First-principles data

We ran PBEsol+DMFT on Ba2PtFeZn6 (No. 225) and found that its electronic heat capacity coefficient γ is 16.33 mJ/(mol K²).
When Mn22NiC6 (No. 225) is calculated with r2SCAN meta-GGA, the energy above hull is 76 meV/atom, the cohesive energy is 4.20 eV/atom, the states at Fermi level is 0.52 per eV per atom, the unenhanced Sommerfeld coefficient is 35.4 mJ/(mol K²) and the density is 7.27 g/cm³.